Formula & Space group & Case & Functional & Remark & Result \\
\hline
cubic CdHPd3 & Pm-3m, no. 221 & - & DFT-r2SCAN & - & absorption of a small sphere in water (400 to 700 nm) 19 μm²/μm³; absorption of a small sphere in water (700 to 1350 nm) 6.8 μm²/μm³ \\
ordered Hf0.5Zr0.5O2 & Pc, no. 7 & La on the Hf site adjacent to Ta on the Hf site, compositionally ordered alloy & DFT-HSE06 & some electrons of La_Hf–Ta_Hf(-5) may be the host's own; La_Hf–Ta_Hf(-5) may not be converged; some electrons of Ta_Hf(-4) may be the host's own & binding energy (positive if they attract) (La_Hf(-1) + Ta_Hf(-4) → La_Hf–Ta_Hf(-5)) -0.05 eV \\